Crystal & Symmetry & Method & m$_{orb}$ of the most magnetic atom (PBE) [Bohr magnetons] \\
\hline
chromic chloride & P6$_3$/mcm, no. 193 & PBE with spin-orbit coupling in second variation & -0.021 \\